[PET-OMat-S (machine-learned potential)] Fe2GaGe [Fm-3m, cubic]: volume of the unit cell = 192.2 Å³, number of formula units Z = 4
[r2SCAN] NbIrB3 [Cmcm]: volume of the unit cell = 192.2 Å³, number of formula units Z = 4
[EAM (force field)] CoNiAl2 [P4/mmm, tetragonal]: volume of the unit cell (4 atoms) = 46.32 Å³
[r2SCAN] TiPdGe [Pnma, orthorhombic]: volume of the unit cell = 185.6 Å³, number of atoms in the cell = 12
[r2SCAN] Na3AuSe2 [R-3c, rhombohedral]: volume of the unit cell (hexagonal axes, Z = 6) = 928.2 Å³
[r2SCAN+rVV10] TiCu3P2 [C2/m, monoclinic]: volume of the unit cell (48 atoms) = 639.4 Å³, volume per atom = 13.32 Å³
[r2SCAN] LiMoO2(AsO4) [Pna2_1, orthorhombic]: volume of the unit cell (Z = 4) = 410.8 Å³, volume per atom = 11.41 Å³
[PET-OMat-S (machine-learned potential)] W7Nb [C2/m, monoclinic]: volume of the unit cell = 262.2 Å³, number of atoms in the cell = 16
[r2SCAN+D3(BJ)] Ca2AsPS6 [R3, rhombohedral]: volume of the unit cell (hexagonal axes) = 724.0 Å³, number of formula units Z = 3, volume per atom = 24.13 Å³
[r2SCAN+rVV10] Bi2CdS4 [Fd-3m, cubic]: volume of the unit cell = 1492 Å³, number of formula units Z = 8
[PBEsol] half-Heusler lithium zinc arsenide [F-43m, cubic]: volume of the unit cell (Z = 4) = 204.0 Å³, volume per atom = 17.00 Å³
[r2SCAN] Zn17VW18N36 [P-3m1, trigonal]: volume of the unit cell (Z = 1) = 708.5 Å³, volume per atom = 9.840 Å³
[PBEsol] SrMn2F6 [P-31m, trigonal]: volume of the unit cell = 135.4 Å³, number of atoms in the cell = 9, volume per atom = 15.04 Å³
[r2SCAN] Np2Ni3P4 [P-4m2, tetragonal]: volume of the unit cell = 139.6 Å³, number of formula units Z = 1, volume per atom = 15.51 Å³
[r2SCAN+rVV10] Tl3Cd2PaSe6 [C2/m]: volume of the unit cell = 657.4 Å³, number of formula units Z = 2
[PBE] Cu3AsSe2S2 [Cmm2]: volume of the unit cell = 327.5 Å³, number of atoms in the cell = 16